Task: estimate the r2SCAN result for orthorhombic SnTi6W [Amm2].
Answer: net moment 0.00 μB/formula unit

Task: estimate the r2SCAN result for orthorhombic NiO3V [Cmcm] (remark: other calculations of this phase find no net moment).
Answer: total spin moment 3.0 μB/formula unit